First-principles data

[rVV10] Zr3S2Se4 [P3m1], Br substituting for Se (site 4 of 4), 1 in 16: calculated gap between filled and empty levels = 0.000 eV